First-principles data

When C40 TaSi2 [P6422] is calculated with AM05, the volume of the conventional unit cell (9 atoms) is 127.9 Å³.

When rhombohedral NbLa2LiO6 [R3] is calculated with PBEsol, the conventional cell volume (hexagonal axes, Z = 3) is 372.6 Å³.